Calculated properties

r2SCAN gives TaPt7 [C2/m] an energy above the convex hull of 36 meV per atom, a cohesive energy of the solid of 6.41 eV/atom, a total density of states (TDOS) at EF of 0.67 per eV per atom, a bare Sommerfeld coefficient of 12.72 mJ/(mol K²), a density of 20.77 g/cc and a spin-orbit-corrected formation energy per atom of -0.420 eV/atom.